{"formula": "hexagonal Zr₂CN", "sg": "P6̄m2, No. 187", "xc": "DFT-PBEsol", "cell volume V (Z = 2) [Å³]": 98.19}
{"formula": "tetragonal MgNb₂N₄", "sg": "P4₁2₁2, No. 92", "xc": "DFT-r2SCAN", "cell volume V [Å³]": 345.8, "number of atoms in the cell": 28}
{"formula": "ZrCr6Si6", "sg": "P6/mmm", "xc": "DFT-r2SCAN", "cell volume V (13 atoms) [Å³]": 167.0, "volume per atom [Å³]": 12.85}
{"formula": "monoclinic Ti₄MoWAl₆", "sg": "C2/m, No. 12", "xc": "DFT-r2SCAN", "cell volume V [Å³]": 374.4, "number of formula units Z": 2}
{"formula": "monoclinic BaPd₂Sn₂", "sg": "C2/m, No. 12", "xc": "DFT-r2SCAN", "cell volume V [Å³]": 253.4, "number of formula units Z": 2}
{"formula": "rhombohedral ZrNbC₂", "sg": "R3̄m, No. 166", "xc": "DFT-r2SCAN", "cell volume V (hexagonal axes) [Å³]": 144.9, "number of atoms in the cell": 12}
{"formula": "monoclinic GaB₅Sb₆", "sg": "Cm, No. 8", "xc": "DFT-r2SCAN", "cell volume V [Å³]": 471.6, "number of atoms in the cell": 24}
{"formula": "monoclinic Ag₈Cd₁₆AuAl₇O₃₂", "sg": "C2, No. 5", "xc": "DFT-r2SCAN", "cell volume V (128 atoms) [Å³]": 1827}
{"formula": "orthorhombic Li₂NiUO₄", "sg": "Imm2, No. 44", "xc": "r2SCAN+U", "cell volume V (16 atoms) [Å³]": 171.7}
{"formula": "TeSe2O6", "sg": "P21/c", "xc": "DFT-r2SCAN", "cell volume V (18 atoms) [Å³]": 296.3}
{"formula": "hexagonal RbAg₃Al₂", "sg": "P6/mmm, No. 191", "xc": "DFT-r2SCAN", "cell volume V [Å³]": 131.3, "number of formula units Z": 1, "volume per atom [Å³]": 21.89}
{"formula": "orthorhombic AgTiNS", "sg": "Pmmn, No. 59", "xc": "r2SCANh", "cell volume V (Z = 2) [Å³]": 117.6}